First-principles data

At the r²SCAN+U level, Ca₃ZnMnO₆ (space group R3̄c, rhombohedral) shows a shear modulus of 75.3 GPa, a Young's modulus (Y) of 191 GPa, a Poisson ratio (ν) of 0.27, a mass per unit volume of 4.40 g/cm^3, a K of 135 GPa and an elastic anisotropy (universal index) of 0.26. At the r²SCAN+U+rVV10 level, NaFe2(SO3)2(OH)·H2O (space group P-1) shows a shear modulus of 21.2 GPa, a Young's modulus (Y) of 55.6 GPa, a Poisson ratio (ν) of 0.31, a mass per unit volume of 3.06 g/cm^3, a K of 43.3 GPa and an elastic anisotropy (universal index) of 1.3. At the r2SCAN meta-GGA level, Zr₂Ni₃ (space group Fdd2, orthorhombic) shows a shear modulus of 38.4 GPa, a Young's modulus (Y) of 107 GPa, a Poisson ratio (ν) of 0.39, a mass per unit volume of 7.92 g/cm^3, a K of 155 GPa and an elastic anisotropy (universal index) of 1.1. As measured, Zr2Ni3 (amorphous) has a density of 7.81 g/cm³. At the r2SCAN meta-GGA level, TiTa3Nb (space group C2/m) shows a shear modulus of 50.0 GPa, a Young's modulus (Y) of 137 GPa, a Poisson ratio (ν) of 0.37, a mass per unit volume of 12.7 g/cm^3 and a K of 176 GPa. According to r2SCAN meta-GGA, GaAl₂CrS₆ (space group C2/c, monoclinic) has a shear modulus of 43.5 GPa, a Young's modulus (Y) of 111 GPa, a Poisson ratio (ν) of 0.28, a mass per unit volume of 3.21 g/cm^3, a K of 83.6 GPa and an elastic anisotropy (universal index) of 0.57. At the r2SCAN meta-GGA level, Ho₃Au₃Sb₄ (space group I4̄3d, cubic) shows a shear modulus of 43.7 GPa, a Young's modulus (Y) of 113 GPa, a Poisson ratio (ν) of 0.29, a mass per unit volume of 10.9 g/cm^3, a K of 89.3 GPa and an elastic anisotropy (universal index) of 0.01. According to r2SCAN meta-GGA, MnCoPtSn (space group Pmmn, orthorhombic) has a shear modulus of 64 GPa and a Young's modulus (Y) of 169 GPa. At the r2SCAN meta-GGA level, Mn₂CoB₂ (space group Cmmm, orthorhombic) shows a shear modulus of 162 GPa, a Young's modulus (Y) of 391 GPa, a Poisson ratio (ν) of 0.20, a mass per unit volume of 6.89 g/cm^3, a K of 218 GPa and an elastic anisotropy (universal index) of 0.17. At the r2SCAN meta-GGA level, La₃Al (space group Pm3̄m, cubic) shows a shear modulus of 19 GPa and a Young's modulus (Y) of 50 GPa. At the r2SCAN meta-GGA level, Nb3Cr3C (space group Fd-3m) shows a shear modulus of 133 GPa, a Young's modulus (Y) of 340 GPa, a Poisson ratio (ν) of 0.27, a mass per unit volume of 7.81 g/cm^3, a K of 250 GPa and an elastic anisotropy (universal index) of 0.00. At the r2SCAN meta-GGA level, Mg₂ZrIr₃ (space group Cmmm, orthorhombic) shows a shear modulus of 88.6 GPa, a Young's modulus (Y) of 227 GPa, a Poisson ratio (ν) of 0.28, a mass per unit volume of 12.6 g/cm^3, a K of 176 GPa and an elastic anisotropy (universal index) of 0.14. According to r2SCAN meta-GGA, CuBe₂BS₄ (space group P4̄2m, tetragonal) has a shear modulus of 67 GPa and a Young's modulus (Y) of 168 GPa.